Computed values

crystal, space group, system, functional, remark, result
Mn2Sc2S5, P-4m2, -, r2SCAN+rVV10, -, net spin moment 0.00 μB/atom
SrMgPd2Zn2, P-3m1, -, r2SCAN, -, partial DOS of Sr 4d states at E_F per eV and Sr atom 0.58; partial DOS of Pd 4d states at E_F per eV and Pd atom 0.13; partial DOS of Zn 3d states at E_F per eV and Zn atom 0.006
RuIr5, Cmmm, +1% biaxial strain in the (001) plane, PBEsol, -, average volume per atom 14.1 Å³ per atom
Y2Sn3Sb, I4_1/amd, -, r2SCAN, -, "ħω_p (intraband, unscreened) 3.54 eV; minimum unscreened ħω_p over polarizations 2.60 eV; lowest plasmon energy 14.29 eV; plasmonic FOM (−Re ε/Im ε) at 633 nm 0.15; α_s (opaque sample) 40 %; daylight transmission at 10 nm thickness 27 %"
Y8C4O3, C2/m, -, r2SCAN, -, ⟨q_Bader⟩(Y) 1.77 e; ⟨q_Bader⟩(C) -2.24 e; ⟨q_Bader⟩(O) -1.54 e
ordered Ba0.5Sr0.5CuP, P-3m1, -, r2SCAN, -, modulus of elasticity in shear 45.3 GPa; elastic modulus 111 GPa; transverse contraction ratio 0.23; density ρ 5.21 g/cc; inverse volume compressibility 67.5 GPa; universal anisotropy index A^U 0.18
indium niobate (InNbO4), C2/m, "magnesium atom occupying an indium lattice site, in the growth regime where the defect forms most readily", r2SCAN with HSE06 band edges, -, formation energy in the +1 charge state with the Fermi level at the valence band maximum 1.29 eV; formation energy in the 0 charge state with the Fermi level at the valence band maximum 2.20 eV; formation energy in the -1 charge state with the Fermi level at the valence band maximum 3.00 eV
ordered GaSb0.5P0.5, P-4m2, -, HSE06, -, calculated VBM–CBM gap 0.86 eV
Li8PuS6, R-3, -, r2SCAN, -, average volume per atom 17.2 Å³ per atom
Sc5Te6, C2/m, -, r2SCAN, -, density ρ 5.48 g/cc; energy relative to the most stable decomposition products 32 meV/atom; cohesive energy 4.47 eV/atom; electronic density of states at the Fermi level N(E_F) 0.60 per eV per atom
TiCoPtZn, F-43m, -, r2SCAN, -, "normalized volume derivative of the magnetic moment, (V/M)(dM/dV) 0.97; inverse volume compressibility 184 GPa"
VFeSb, F-43m, -, r2SCAN with spin–orbit coupling, -, m_L(V) with spins along the a direction -0.023 μ_B; m_L(Fe) with spins along the a direction 0.051 μ_B
diamond cubic silicon, Fd-3m, "interstitial ruthenium, in the growth regime where the defect forms most readily", r2SCAN with HSE06 band edges, -, formation energy for E_F in the middle of the band gap 3.31 eV
YGa3, P6_3/mmc, -, r2SCAN, -, modulus of elasticity in shear 47 GPa; elastic modulus 117 GPa
alpha-Na2PtO3, C2/c, -, r2SCAN, -, elastic tensor component C11 223 GPa; elastic tensor component C12 78.5 GPa; elastic tensor component C13 64.0 GPa; elastic tensor component C22 223 GPa; elastic tensor component C23 64.0 GPa; elastic tensor component C33 154 GPa
Pd4Cu2Al, P1, -, r2SCAN, -, partial DOS of Pd 4d states at E_F per eV and Pd atom 0.28; partial DOS of Cu 3d states at E_F per eV and Cu atom 0.10; partial DOS of Al 3p states at E_F per eV and Al atom 0.30
Ti5GeSi2, I4/mcm, -, r2SCAN, "metallic, and in good metals electrons carry most of the heat", ratio of bulk modulus to shear modulus 1.53; v_l 7.26 km/s; speed of sound (transverse waves) 4.29 km/s; mean sound speed 4.75 km/s; θ_Debye 567 K; minimum lattice thermal conductivity 1.4 W m⁻¹ K⁻¹
La2MgPd, P4/mmm, -, r2SCAN, -, plasma frequency 3.88 eV; RMS Fermi velocity 4.47 ×10⁵ m/s; ρλ 15.5 ×10⁻¹⁶ Ω m²; smallest intraband plasma frequency 3.68 eV; largest intraband plasma frequency 3.97 eV; ρ × λ (best axis) 14.2 ×10⁻¹⁶ Ω m²
Li2MgSnBr6, R3, -, r2SCAN+rVV10, -, average volume per atom 26.2 Å³ per atom
Al4SiC2, Fd-3m, -, r2SCAN, -, calculated minimum direct band gap 1.01 eV
Nb3Al3C, Fd-3m, -, r2SCAN, -, energy of the highest-frequency phonon mode 75 meV
interface of KNbO3 with La0.5Bi0.5ScO3 grown on KNbO3(001), -, -, a dielectric-dependent hybrid with spin–orbit coupling, this method failed a lab check: barrier for electrons, conduction band offset of La0.5Bi0.5ScO3 with respect to KNbO3 1.679 eV
CaIr5Zn7, Imm2, -, r2SCAN, -, elastic tensor component C11 280 GPa; elastic tensor component C12 131 GPa; elastic tensor component C13 90.0 GPa; elastic tensor component C22 269 GPa; elastic tensor component C23 62.7 GPa; elastic tensor component C33 252 GPa
Ca2Pd3AuSb4, P-4m2, -, r2SCAN, -, interband ε_2 at 0.5 eV 84; interband ε_2 at 0.75 eV 43; interband ε_2 at 1 eV 34; interband ε_2 at 1.25 eV 22; interband ε_2 at 1.5 eV 13; interband ε_2 at 2 eV 7.2